First-principles data

monoclinic Na₂Ni₂O₄I (Cm, no. 8)
functional: r2SCAN meta-GGA
remark: the magnetic order is undecided
total spin moment: 0.00 μB per formula unit